At the PBE+U level, KV4O10 (Cmcm, No. 63) shows a unit cell volume of 842.4 Å³, a number of atoms in the cell of 60 and a volume per atom of 14.04 Å³. At the LDA level, MgZn3O4 (P-4m2) shows a unit cell volume (8 atoms) of 90.23 Å³ and a volume per atom of 11.28 Å³. At the r2SCAN+rVV10 level, TiPtTe4 (P-3m1) shows a unit cell volume of 160.2 Å³ and a number of atoms in the cell of 6. At the rev-vdW-DF2 level, CaTiO3 (P4mm) shows a unit cell volume (5 atoms) of 59.07 Å³ and a volume per atom of 11.81 Å³. At the PBE level, tetragonal strontium stannate (I4/mcm, No. 140) shows a unit cell volume (20 atoms) of 274.9 Å³. According to r2SCAN+SOC, CaNiAsN (P4/nmm, No. 129) has a unit cell volume (Z = 2) of 118.0 Å³. According to PBEsol, CaLaAuSSe2 (Cmcm, No. 63) has a unit cell volume (Z = 4) of 572.7 Å³. At the PBE level, Au3Cd (P63/mmc, No. 194) (remark: doubtful) shows a unit cell volume (8 atoms) of 149.0 Å³ and a volume per atom of 18.63 Å³. At the PBE level, HfVN2 (P4/mmm) (remark: not the ground state) shows a unit cell volume of 42.25 Å³, a number of atoms in the cell of 4 and a volume per atom of 10.56 Å³. At the r2SCAN level, Ti4TaP5 (R-3m) shows a unit cell volume (hexagonal axes) of 470.7 Å³ and a number of atoms in the cell of 30. According to r2SCAN+rVV10, AgInO(AsO4) (P21/c, No. 14) has a unit cell volume of 415.0 Å³, a number of formula units Z of 4 and a volume per atom of 12.97 Å³. According to MACE-MPA-0 (machine-learned potential), Si5C (P3m1, No. 156) has a unit cell volume of 102.3 Å³ and a number of atoms in the cell of 6.